DFT results

Calculations on bct triiron boride with r²SCAN yield a unit cell volume (32 atoms) of 314.6 Å³. With r²SCAN+rVV10, we obtain for CsNa2Au3Sb2 [R-3m] a unit cell volume (hexagonal axes) of 666.7 Å³ and a number of formula units Z of 3. With RPBE, we obtain for trimanganese silicide (Mn3Si) [Fm-3m] a unit cell volume of 184.3 Å³ and a number of atoms in the cell of 16. With PBE+D3(BJ), we obtain for NbWSe4 [Pm] a unit cell volume (6 atoms) of 121.3 Å³.